Calculated properties

At the r2SCAN level, ScNbO4 (P-4m2) (remark: doubtful) shows an average electron effective mass of 0.68 m_0.
At the PBEsol level, cubic Ba3TiO5 (#215) shows an average electron effective mass of 0.43 m_0.